DFT results

formula; space group; method; RPA formation energy per O atom [eV]
Ca7Zr(BO3)6; R-3; derived from the RPA on formation and cohesion (on r²SCAN's orbitals); -5.61